DFT results

- Al2PtIr4Zr (P4/mmm): DFT-r2SCAN volume of the conventional unit cell 117.1 Å³, number of atoms in the cell 8
- Co (Fd-3m): DFT-r2SCAN volume of the conventional unit cell 270.4 Å³, number of atoms in the cell 24
- NaIrF6 (R-3): r2SCAN+rVV10 volume of the conventional unit cell (hexagonal axes, Z = 3) 325.9 Å³
- TaVAl6 (P4/mmm): PET-OMAD-S (machine-learned potential) volume of the conventional unit cell (Z = 1) 120.1 Å³, volume per atom 15.01 Å³
- MgGd3 (I4/mmm): DFT-PBE volume of the conventional unit cell (Z = 2) 243.9 Å³
- Ru2YP2 (I4/mmm): DFT (LDA) volume of the conventional unit cell (Z = 2) 149.5 Å³
- MgBeGeSiAs4 (I-4): HSE03 volume of the conventional unit cell (Z = 2) 347.4 Å³
- Pd5Ge (C2/m): DFT-PBEsol volume of the conventional unit cell 174.8 Å³, number of formula units Z 2, volume per atom 14.57 Å³
- L12 AgPt3 (Pm-3m): DFT-r2SCAN volume of the conventional unit cell 62.44 Å³, number of formula units Z 1
- Ta2NaKO6 (R3): DFT-r2SCAN volume of the conventional unit cell (hexagonal axes) 421.3 Å³, number of atoms in the cell 30
- Lu2Si2Se7 (C2/m): DFT-PBEsol volume of the conventional unit cell 589.7 Å³, number of atoms in the cell 22
- Sn2Cu3Ag3 (Pmm2): DFT-PBEsol volume of the conventional unit cell 129.1 Å³, number of formula units Z 1
- NbTaK2O6 (Imm2): PET-OMAD-S+D3(BJ) (machine-learned potential) (remark: doubtful) volume of the conventional unit cell 249.3 Å³, number of formula units Z 2
- ordered Ta0.5Nb0.5Bi (Imm2): DFT (LDA) volume of the conventional unit cell (8 atoms) 175.7 Å³
- ErAsO4 (I4_1/a): DFT-HSE06 volume of the conventional unit cell (Z = 4) 276.7 Å³, volume per atom 11.53 Å³
- TaTiGe2 (P4/mmm): DFT-r2SCAN volume of the conventional unit cell (4 atoms) 64.35 Å³, volume per atom 16.09 Å³
- AlCuIrHf (Imm2): N12 volume of the conventional unit cell (8 atoms) 120.2 Å³
- Al3Mn5 (I4/mcm): MACE-MPA-0 (machine-learned potential) volume of the conventional unit cell 422.6 Å³, number of atoms in the cell 32
- Pt3Cs2S4 (Fmmm): PET-OMat-S (machine-learned potential) volume of the conventional unit cell (36 atoms) 1026 Å³
- SnFeCsS3 (Fmm2): r2SCAN+rVV10 volume of the conventional unit cell (Z = 8) 1316 Å³
- Hf3TiTe8 (R-3m): r2SCAN+rVV10 volume of the conventional unit cell (hexagonal axes) 1112 Å³, number of formula units Z 3
- SnC (C2/m): PET-OMat-S (machine-learned potential) volume of the conventional unit cell 136.0 Å³, number of formula units Z 4
- Mo3W2Ta3 (Immm): DFT-PBEsol volume of the conventional unit cell 258.6 Å³, number of atoms in the cell 16, volume per atom 16.16 Å³
- Co2Ta (Fd-3m): DFT (LDA) volume of the conventional unit cell 285.9 Å³, number of formula units Z 8